Simulation summary

[r²SCAN+U+rVV10] Co5NiO12 (No. 2): one-dimensional r.m.s. amplitude of vibration of nickel atoms at 298 K = 0.064 Å, one-dimensional r.m.s. amplitude of vibration of cobalt atoms at 298 K = 0.067 Å, one-dimensional r.m.s. amplitude of vibration of oxygen atoms at 298 K = 0.077 Å
[r²SCAN] CaZrAs2O8 (No. 119): one-dimensional r.m.s. amplitude of vibration of calcium atoms at 298 K = 0.070 Å, one-dimensional r.m.s. amplitude of vibration of zirconium atoms at 298 K = 0.063 Å, one-dimensional r.m.s. amplitude of vibration of arsenic atoms at 298 K = 0.062 Å, one-dimensional r.m.s. amplitude of vibration of oxygen atoms at 298 K = 0.090 Å
[r²SCAN] NbPdCa2O6 (No. 11): one-dimensional r.m.s. amplitude of vibration of calcium atoms at 298 K = 0.085 Å, one-dimensional r.m.s. amplitude of vibration of palladium atoms at 298 K = 0.060 Å, one-dimensional r.m.s. amplitude of vibration of niobium atoms at 298 K = 0.061 Å, one-dimensional r.m.s. amplitude of vibration of oxygen atoms at 298 K = 0.084 Å
[r²SCAN] Zn2Mo3N (No. 213): one-dimensional r.m.s. amplitude of vibration of molybdenum atoms at 298 K = 0.065 Å, one-dimensional r.m.s. amplitude of vibration of zinc atoms at 298 K = 0.070 Å, one-dimensional r.m.s. amplitude of vibration of nitrogen atoms at 298 K = 0.072 Å
[r²SCAN+rVV10] Bi2AcK3S6 (No. 12): one-dimensional r.m.s. amplitude of vibration of potassium atoms at 298 K = 0.130 Å, one-dimensional r.m.s. amplitude of vibration of bismuth atoms at 298 K = 0.111 Å, one-dimensional r.m.s. amplitude of vibration of actinium atoms at 298 K = 0.098 Å, one-dimensional r.m.s. amplitude of vibration of sulfur atoms at 298 K = 0.109 Å
[r²SCAN] La2O2S (P63/mmc): one-dimensional r.m.s. amplitude of vibration of lanthanum atoms at 298 K = 0.070 Å, one-dimensional r.m.s. amplitude of vibration of oxygen atoms at 298 K = 0.086 Å, one-dimensional r.m.s. amplitude of vibration of sulfur atoms at 298 K = 0.085 Å
[r²SCAN] PtSr3O6 (No. 148): one-dimensional r.m.s. amplitude of vibration of strontium atoms at 298 K = 0.089 Å, one-dimensional r.m.s. amplitude of vibration of platinum atoms at 298 K = 0.068 Å, one-dimensional r.m.s. amplitude of vibration of oxygen atoms at 298 K = 0.096 Å
[r²SCAN+U] MoWFe2Ba4O12 (No. 5): one-dimensional r.m.s. amplitude of vibration of barium atoms at 298 K = 0.080 Å, one-dimensional r.m.s. amplitude of vibration of iron atoms at 298 K = 0.071 Å, one-dimensional r.m.s. amplitude of vibration of tungsten atoms at 298 K = 0.057 Å, one-dimensional r.m.s. amplitude of vibration of molybdenum atoms at 298 K = 0.059 Å, one-dimensional r.m.s. amplitude of vibration of oxygen atoms at 298 K = 0.087 Å